Computed values

* intermetallic Th3Fe14Be [P-62m], (11-21) surface plane: r2SCAN γ_surf 2.00 J/m2
* alpha-iron(III) fluoride, (11-20) surface plane: r²SCAN+U γ_surf 0.77 J/m2